First-principles data

Crystal, Space group, Theory, Result
As3Cu4Hg4P, I4mm, HISS, unit cell volume 431.8 Å³; number of atoms in the cell 24
titanium gallium carbide Ti2GaC, R-3m, r2SCAN, "conventional cell volume (hexagonal axes, Z = 3) 163.2 Å³; volume per atom 13.60 Å³"
iridium cobalt silicide IrCo2Si6, P-3m1, SevenNet-0 (machine-learned potential), unit-cell volume 124.5 Å³; number of formula units Z 1
Ga5AlP3As3, P3m1, PBEsol, volume of the conventional unit cell 257.2 Å³; number of formula units Z 1; volume per atom 21.43 Å³
strontium calcium germanide SrCa3Ge2, Pmc2_1, PET-OMat-S+D3(BJ) (machine-learned potential), unit cell volume 339.5 Å³; number of formula units Z 2; volume per atom 28.29 Å³
titanium platinum tin silicide Ti3Pt3SnSi2, Imm2, PET-OMat-S (machine-learned potential), conventional cell volume (18 atoms) 325.4 Å³
Ca3In2Ga9, Immm, r2SCAN, cell volume V 588.6 Å³; number of formula units Z 2; volume per atom 21.02 Å³
YAuZn2Ge, I4mm, PET-OMat-S (machine-learned potential), cell volume (10 atoms) 192.2 Å³
lanthanum rhodium germanide LaRhGe, Pnma, r2SCAN, unit cell volume (12 atoms) 245.0 Å³
Co2Al3 intermetallic, I4/mmm, r2SCAN, conventional cell volume (10 atoms) 121.9 Å³
half-Heusler HfPdSn, F-43m, LDA, cell volume V (12 atoms) 241.0 Å³
TaNbW2Se8, Pmm2, r2SCAN+D3(BJ), cell volume V 255.8 Å³; number of formula units Z 1
Cu2P6S7Y14, R-3m, r2SCAN, "unit-cell volume (hexagonal axes, 87 atoms) 1890 Å³"
nickel aluminum oxide Ni3AlO6, P-3m1, r2SCAN+U, unit cell volume 395.2 Å³; number of formula units Z 4
RhCu4 intermetallic, I4/m, optB88-vdW, conventional cell volume 124.4 Å³; number of atoms in the cell 10
ordered HgS0.5Te0.5, P-4m2, Stillinger-Weber (force field), volume of the unit cell 116.3 Å³; number of atoms in the cell 4; volume per atom 29.09 Å³